First-principles data

## GeSe (space group R3m)
r²SCAN results
distance to the next valence band: 2.05 eV